{"formula": "Sb(0001) on HfO2(001) (tetragonal zirconia structure)", "xc": "r²SCAN+rVV10", "film–substrate separation [Å]": 2.67}
{"formula": "Ga(010) on ZrO2(001) (baddeleyite structure)", "xc": "r²SCAN+rVV10", "film–substrate separation [Å]": 1.66}